Simulation summary

Crystal & Symmetry & System & Functional & Remark & Result & lab value \\
\hline
tetragonal LaNi2Zn2 & I4/mmm, No. 139 & - & r²SCAN & - & energy above hull 64 meV/atom; cohesive energy 3.55 eV/atom; states at Fermi level 0.55 per eV per atom; unenhanced Sommerfeld coefficient 6.45 mJ/(mol K²); density 7.59 g/cm³ & - \\
tetragonal Rb2MnBr4 & I4/mmm, No. 139 & - & r2SCAN+U+rVV10 & - & vibrational entropy (50 K) 83.3 J/(mol K); vibrational entropy (100 K) 174.3 J/(mol K); vibrational entropy (200 K) 285.6 J/(mol K); vibrational entropy (298 K) 353.5 J/(mol K); vibrational entropy (600 K) 473.9 J/(mol K); vibrational entropy (1000 K) 562.8 J/(mol K) & - \\
Rb3Na2ScF9 & P-3m1 & - & r²SCAN & - & energy above hull 39 meV/atom; cohesive energy 4.24 eV/atom; states at Fermi level 0.28 per eV per atom; unenhanced Sommerfeld coefficient 9.9 mJ/(mol K²); density 3.58 g/cm³ & - \\
orthorhombic PmTh2Pd & Cmcm, No. 63 & - & r²SCAN & 4f levels left out & energy above hull 36 meV/atom; states at Fermi level 1.01 per eV per atom; unenhanced Sommerfeld coefficient 9.52 mJ/(mol K²); density 10.29 g/cm³; formation energy with spin-orbit coupling -0.390 eV/atom & - \\
tetragonal FeCo8 & I4/mmm, No. 139 & -1% [110] uniaxial strain & PBEsol+DMFT & - & electronic heat capacity coefficient γ 103.86 mJ/(mol K²) & - \\
rhombohedral TaRu4NiAl2 & R-3m, No. 166 & - & PBEsol+DMFT & - & electronic heat capacity coefficient γ 10.792 mJ/(mol K²) & - \\
Sc4In & I4/m & - & r²SCAN & - & energy above hull 84 meV/atom; cohesive energy 3.92 eV/atom; states at Fermi level 0.75 per eV per atom; unenhanced Sommerfeld coefficient 8.80 mJ/(mol K²); density 4.13 g/cm³ & - \\
AcMgSnH & P4/nmm & - & r²SCAN & - & energy above hull 0.0 meV/atom; cohesive energy 3.42 eV/atom; states at Fermi level 0.03 per eV per atom; unenhanced Sommerfeld coefficient 0.28 mJ/(mol K²); density 6.69 g/cm³; formation energy with spin-orbit coupling -0.712 eV/atom & - \\
tetragonal SrNb4O6 & P4/mmm, No. 123 & - & r²SCAN & - & energy above hull 12 meV/atom; cohesive energy 6.69 eV/atom; states at Fermi level 0.21 per eV per atom; unenhanced Sommerfeld coefficient 5.6 mJ/(mol K²); density 6.52 g/cm³ & - \\
orthorhombic Zn2GeO3 & P212121, No. 19 & - & PET-MAD, harmonic, on a structure that the potential relaxed and DFT didn't & - & ratio of the lowest phonon gap's upper edge to its lower (1 if there is no gap) by a learned potential 1.06; zero-point energy by a learned potential 59.0 meV per atom; vibrational entropy at 298 K by a learned potential 137.4 J/(mol K) & - \\
tetragonal MoPt6Ag & P4/mmm, No. 123 & - & r²SCAN & - & energy above hull 17 meV/atom; cohesive energy 5.51 eV/atom; states at Fermi level 0.78 per eV per atom; unenhanced Sommerfeld coefficient 14.72 mJ/(mol K²); density 18.52 g/cm³; formation energy with spin-orbit coupling -0.172 eV/atom & - \\
Mg5Au6Sn & Cmmm & - & r²SCAN & - & energy above hull 36 meV/atom; cohesive energy 3.20 eV/atom; states at Fermi level 0.27 per eV per atom; unenhanced Sommerfeld coefficient 7.6 mJ/(mol K²); density 10.88 g/cm³; formation energy with spin-orbit coupling -0.511 eV/atom & - \\
orthorhombic LaPd2Ga4 & Pnma, No. 62 & - & r²SCAN & - & energy above hull 38 meV/atom; cohesive energy 4.09 eV/atom; states at Fermi level 0.36 per eV per atom; unenhanced Sommerfeld coefficient 5.88 mJ/(mol K²); density 8.04 g/cm³ & - \\
orthorhombic TiAl & Pnma, No. 62 & - & PET-OMAD-S (machine-learned potential) & - & lowest optical phonon at the zone centre (negative if imaginary) 139.2 cm⁻¹; mean linear thermal expansion coefficient at 300 K 9.817 10⁻⁶/K; mean Grüneisen parameter at 300 K 1.377; heat capacity at constant pressure at 300 K 44.78 J/(mol K); entropy at 298.15 K 47.20 J/(mol K) & TiAl (δ): standard entropy 52.3 J/(mol K) (298 K); TiAl (P4/mmm): linear thermal expansion coefficient 11 10⁻⁶/K (296 to 1273 K), heat capacity 49.24 J/(mol K) (298 K) \\
tetragonal La2RhCuAs2O2 & P-4m2, No. 115 & - & r²SCAN & - & energy above hull 27 meV/atom; cohesive energy 5.60 eV/atom; states at Fermi level 0.39 per eV per atom; unenhanced Sommerfeld coefficient 7.44 mJ/(mol K²); density 7.13 g/cm³ & - \\
orthorhombic RbHg2 & Imma, No. 74 & - & r²SCAN & - & energy above hull 0.0 meV/atom; cohesive energy 0.85 eV/atom; states at Fermi level 0.54 per eV per atom; unenhanced Sommerfeld coefficient 3.81 mJ/(mol K²); density 7.75 g/cm³; formation energy with spin-orbit coupling -0.296 eV/atom & density 8.06 g/cm³ (KHg2 type) \\
tetragonal TaRh & P4/mmm, No. 123 & - & PBEsol+DMFT & - & electronic heat capacity coefficient γ 3.430 mJ/(mol K²) & - \\
monoclinic Sr3Zn2As4 & C2/m, No. 12 & - & r2SCAN+rVV10 & - & energy above hull 0.0 meV/atom; cohesive energy 3.42 eV/atom; states at Fermi level 0.10 per eV per atom; unenhanced Sommerfeld coefficient 2.16 mJ/(mol K²); density 5.21 g/cm³ & - \\
Nb4Ir5Al & P4/mmm & - & r²SCAN & - & energy above hull 5 meV/atom; cohesive energy 7.19 eV/atom; states at Fermi level 0.65 per eV per atom; unenhanced Sommerfeld coefficient 15.4 mJ/(mol K²); density 14.7 g/cm³; formation energy with spin-orbit coupling -0.688 eV/atom & - \\
monoclinic Tm3FeSi3 & C2/m, No. 12 & - & r²SCAN & - & energy above hull 2 meV/atom; states at Fermi level 0.45 per eV per atom; unenhanced Sommerfeld coefficient 7.49 mJ/(mol K²); density 8.06 g/cm³; net moment without 4f moments 0.00 μB per formula unit & - \\
tetragonal Zr3Bi & I-4, No. 82 & - & r²SCAN & - & energy above hull 0.0 meV/atom; cohesive energy 5.16 eV/atom; states at Fermi level 0.59 per eV per atom; unenhanced Sommerfeld coefficient 5.52 mJ/(mol K²); density 8.30 g/cm³; formation energy with spin-orbit coupling -0.300 eV/atom & - \\
Y3O3Se & R-3 & - & r²SCAN & - & vibrational entropy (50 K) 10.5 J/(mol K); vibrational entropy (100 K) 43.4 J/(mol K); vibrational entropy (200 K) 112.7 J/(mol K); vibrational entropy (298 K) 168.0 J/(mol K); vibrational entropy (600 K) 279.3 J/(mol K); vibrational entropy (1000 K) 366.1 J/(mol K) & - \\
tetragonal Co4Zn & I4/m, No. 87 & (110) slab, 7.8 Å thick & PBEsol+DMFT & - & electronic heat capacity coefficient γ 145.40 mJ/(mol K²) & - \\
rhombohedral Sr2Mg12Ag5 & R-3m, No. 166 & - & r²SCAN & - & energy above hull 48 meV/atom; cohesive energy 2.15 eV/atom; states at Fermi level 0.41 per eV per atom; unenhanced Sommerfeld coefficient 18.4 mJ/(mol K²); density 3.82 g/cm³ & - \\
PdPtSi2 & P21/m & - & r²SCAN & - & energy above hull 0.0 meV/atom; cohesive energy 5.39 eV/atom; states at Fermi level 0.24 per eV per atom; unenhanced Sommerfeld coefficient 2.24 mJ/(mol K²); density 9.94 g/cm³; formation energy with spin-orbit coupling -0.603 eV/atom & - \\
HfTiRhAu3 & P4mm & - & PBEsol+DMFT & - & electronic heat capacity coefficient γ 12.324 mJ/(mol K²) & - \\
cubic Ra2LaAsO6 & Fm-3m, No. 225 & - & PBEsol, harmonic & - & ratio of the lowest phonon gap's upper edge to its lower (1 if there is no gap) by PBEsol 1.07; zero-point energy by PBEsol 53.0 meV per atom; vibrational entropy at 298 K by PBEsol 255 J/(mol K); frequency of the octahedra's tilt (negative if imaginary) by PBEsol 125 cm⁻¹ & - \\
Ni3Sn2 with platinum occupying 6 out of 12 nickel sites and bismuth occupying 3 out of 8 tin sites & - & - & r²SCAN & it fails the test of stability & volume change on forming from the elements -13.3 %; heat of formation -0.261 eV/atom; energy above competing phases 0.11 eV/atom & - \\
cubic Co7NiSi16 & Fm-3m, No. 225 & - & r²SCAN & - & isochoric heat capacity (50 K) 41 J/(mol K); isochoric heat capacity (100 K) 182 J/(mol K); isochoric heat capacity (200 K) 413 J/(mol K); isochoric heat capacity (298 K) 502 J/(mol K); isochoric heat capacity (600 K) 571 J/(mol K); isochoric heat capacity (1000 K) 588 J/(mol K) & - \\
cubic RhSbS & P213, No. 198 & - & r²SCAN & - & isochoric heat capacity (50 K) 12.9 J/(mol K); isochoric heat capacity (100 K) 37.8 J/(mol K); isochoric heat capacity (200 K) 60.9 J/(mol K); isochoric heat capacity (298 K) 67.8 J/(mol K); isochoric heat capacity (600 K) 72.9 J/(mol K); isochoric heat capacity (1000 K) 74.1 J/(mol K) & - \\
perovskite CsCaH3 & Pm-3m & - & r²SCAN & - & vibrational entropy (50 K) 17.0 J/(mol K); vibrational entropy (100 K) 40.5 J/(mol K); vibrational entropy (200 K) 76.5 J/(mol K); vibrational entropy (298 K) 105.0 J/(mol K); vibrational entropy (600 K) 171.5 J/(mol K); vibrational entropy (1000 K) 229.5 J/(mol K) & - \\
trigonal Li3AmP2 & P-3m1, No. 164 & - & r²SCAN & - & energy above hull 0.0 meV/atom; cohesive energy 3.29 eV/atom; states at Fermi level 0.51 per eV per atom; unenhanced Sommerfeld coefficient 7.14 mJ/(mol K²); density 5.41 g/cm³; formation energy with spin-orbit coupling -1.019 eV/atom & - \\